Crystal, Space group, Case, Theory, Remark, Result
SnAg14Mg, No. 123, -, r2SCAN, -, optical absorption per unit volume of a small spherical particle in water between 400 and 700 nm 29 μm²/μm³; optical absorption per unit volume of a small spherical particle in water between 700 and 1350 nm 1.2 μm²/μm³
Cr2LuYO8, No. 119, 1/1 superlattice, vdW-DF-cx, -, magnetic moment per atom 0.16 μB per atom
In4CuSc5, No. 123, -, r2SCAN, -, real part of the dielectric constant at a wavelength of 633 nm 3.5; absorptive part ε2 of the complex permittivity for 633 nm light 16
AuCuRb2C4, No. 47, -, Hartree-Fock+SOC, -, softest optical mode frequency at q = 0 (negative if unstable) 27.56 cm^-1
Ir2TaZr (110) surface, No. 123, film thickness 6.3 Å, HLE17, -, density of states N(E) averaged over approximately EF ± 0.2 eV 1.053 states/eV per atom
SnY6Si2, No. 71, -, r2SCAN, -, Y 4d PDOS at EF (states/eV/Y atom) 0.63; Sn 5s PDOS at EF (states/eV/Sn atom) 0.009; Sn 5p PDOS at EF (states/eV/Sn atom) 0.076; Si 3p PDOS at EF (states/eV/Si atom) 0.082
Sc4OsCu2Ga, R-3m, -, r2SCAN, -, spectral position of the reflectivity minimum 670 nm; reflectance R(λ_dip) 35 %
columbite-type V2MgO6, -, mobile electrons, r²SCAN + spin-orbit coupling, "The electrons are so heavy that they may hop rather than move in bands, which the calculation assumes", thermopower at 900 K for a doping level of 1e+18 cm⁻³ -849 μV K⁻¹; thermopower at 900 K for a doping level of 1e+19 cm⁻³ -651 μV K⁻¹; thermopower at 900 K for a doping level of 1e+20 cm⁻³ -452 μV K⁻¹; thermopower at 900 K for a doping level of 1e+21 cm⁻³ -254 μV K⁻¹
MoCuF6, No. 139, -, r²SCAN+U, -, magnetic moment per atom 0.38 μB per atom
BaCaMgSbAs, Cmc21, -, r²SCAN+rVV10, -, volume per atom 30.5 Å³ per atom
CoFe3Ac2Si4, No. 115, -, r2SCAN, -, total DOS at the Fermi energy calculated with SOC 0.52 per eV per atom
YAgW2O8, P-1, -, r2SCAN, -, formation energy from the elements -2.42 eV per atom
WIn6O12, No. 148, -, r2SCAN, -, bulk elastic modulus 174 GPa
GaMgF6, No. 225, -, r2SCAN, -, Mg-projected mean phonon frequency 298 cm^-1; Ga-projected mean phonon frequency 201 cm^-1; F-projected mean phonon frequency 261 cm^-1
TiZr2Te6, No. 12, -, r²SCAN+rVV10, -, calculated electronic band gap of a single layer 0.00 eV
BaHN, Pnma, -, PBEsol, -, softest optical mode frequency at q = 0 (negative if unstable) 39.42 cm^-1
SrRaSi, No. 62, -, r2SCAN, -, energy above the convex hull 0.0 meV per atom; energy of cohesion 3.04 eV per atom; theoretical density 4.99 g/cm^3; formation energy with SOC -0.399 eV per atom
H2Cl6Se, No. 15, -, r²SCAN+rVV10 shifted to the HSE06 gap, -, refractive index in the long-wavelength limit 2.02; optical permittivity ε_opt 4.10; refractive index n (λ = 589 nm) 2.13; optical anisotropy Δn in the long-wavelength limit 0.171; birefringence Δn at 589 nm 0.218; Vd 12
Sr3BaO8, No. 25, -, evGW0@r²SCAN, -, calculated lowest direct band-gap energy E_dir 5.832 eV; optical transition energy (median) 12.92 eV
CuMoTe2S6, P-1, -, r²SCAN+rVV10, -, volume per atom 23.3 Å³ per atom
Mo4ThRb4O16, No. 15, Rb on the Th site, r²SCAN with HSE06 band edges, -, (1+/0) thermodynamic transition level above the valence band edge 1.47 eV; donor ionization energy (1+/0) 3.67 eV; acceptor ionization energy (0/1-) 1.52 eV; (0/1-) thermodynamic transition level below the conduction band edge 3.62 eV; (2-/3-) thermodynamic transition level above the valence band edge 2.28 eV; (2-/3-) thermodynamic transition level below the conduction band edge 2.87 eV
Bi3Al5O12, Ia-3d, -, r2SCAN, -, average on-site force constant of Bi 187 N/m; average on-site force constant of Al 351 N/m; average on-site force constant of O 218 N/m
PuAg2K2Te4, No. 12, -, r²SCAN+rVV10, -, Pu-projected spin moment magnitude from a calculation with spin-orbit coupling 4.45 Bohr magnetons
PbS3O10, No. 60, -, r²SCAN shifted to the HSE06 gap, -, refractive index along the a axis at 589 nm 1.72; refractive index at 589 nm for light polarized along b 1.72; refractive index n in the crystallographic c direction at λ = 589 nm 1.73